r²SCAN gives P2 Rh4 Sr1 [P4₂/mnm, tetragonal] an energy width ΔE of the hyperbolic window of 0.00 eV and a mean imaginary dielectric constant ε₂ due to interband transitions at wavelengths of 800 to 2500 nm of 35.
r²SCAN gives Sc6Ru5In [Immm] an energy width ΔE of the hyperbolic window of 0.00 eV and a mean imaginary dielectric constant ε₂ due to interband transitions at wavelengths of 800 to 2500 nm of 43.